{"formula": "trigonal SrCaCd2Pb2", "sg": "P3m1, trigonal", "xc": "r²SCAN", "energy above the ground-state hull [meV/atom]": 2, "cohesive energy per atom [eV/atom]": 2.48, "DOS at EF [per eV per atom]": 0.09, "unrenormalised electronic heat capacity coefficient [mJ/(mol K²)]": 1.32, "theoretical density [g/cc]": 7.28, "formation energy with SOC [eV/atom]": -0.554}
{"formula": "tetragonal Nb2CuZn", "sg": "P4/mmm, tetragonal", "xc": "r²SCAN", "energy above the ground-state hull [meV/atom]": 94, "cohesive energy per atom [eV/atom]": 4.57, "DOS at EF [per eV per atom]": 0.83, "unrenormalised electronic heat capacity coefficient [mJ/(mol K²)]": 7.84, "theoretical density [g/cc]": 8.51}
{"formula": "tetragonal Ni9IrGe2", "sg": "P4/mmm, tetragonal", "xc": "r²SCAN", "energy above the ground-state hull [meV/atom]": 43, "cohesive energy per atom [eV/atom]": 4.85, "DOS at EF [per eV per atom]": 0.86, "unrenormalised electronic heat capacity coefficient [mJ/(mol K²)]": 24.4, "theoretical density [g/cc]": 10.64, "formation energy with SOC [eV/atom]": -0.126}
{"formula": "trigonal Sn3TeSe2", "sg": "P-3m1, trigonal", "xc": "r²SCAN+rVV10", "energy above the ground-state hull [meV/atom]": 34, "cohesive energy per atom [eV/atom]": 3.43, "DOS at EF [per eV per atom]": 0.009, "unrenormalised electronic heat capacity coefficient [mJ/(mol K²)]": 0.12, "theoretical density [g/cc]": 6.28, "formation energy with SOC [eV/atom]": -0.368}
{"formula": "orthorhombic YSc2Cu4Ge4", "sg": "Immm, orthorhombic", "xc": "r²SCAN", "energy above the ground-state hull [meV/atom]": 0.0, "cohesive energy per atom [eV/atom]": 4.58, "DOS at EF [per eV per atom]": 0.19, "unrenormalised electronic heat capacity coefficient [mJ/(mol K²)]": 5.0, "theoretical density [g/cc]": 6.70}
{"formula": "hexagonal BaAgSn", "sg": "P6_3/mmc, hexagonal", "xc": "r²SCAN", "energy above the ground-state hull [meV/atom]": 56, "cohesive energy per atom [eV/atom]": 3.25, "DOS at EF [per eV per atom]": 1.01, "unrenormalised electronic heat capacity coefficient [mJ/(mol K²)]": 7.14, "theoretical density [g/cc]": 6.12, "formation energy with SOC [eV/atom]": -0.530}
{"formula": "tetragonal Mg2PdCu", "sg": "P4/mmm, tetragonal", "xc": "r²SCAN", "energy above the ground-state hull [meV/atom]": 37, "cohesive energy per atom [eV/atom]": 3.24, "DOS at EF [per eV per atom]": 0.33, "unrenormalised electronic heat capacity coefficient [mJ/(mol K²)]": 3.16, "theoretical density [g/cc]": 5.86}
{"formula": "FeCoRhIr", "sg": "Pmmm", "xc": "r²SCAN", "energy above the ground-state hull [meV/atom]": 67, "cohesive energy per atom [eV/atom]": 5.55, "DOS at EF [per eV per atom]": 0.56, "unrenormalised electronic heat capacity coefficient [mJ/(mol K²)]": 5.32, "theoretical density [g/cc]": 13.08, "formation energy with SOC [eV/atom]": -0.059}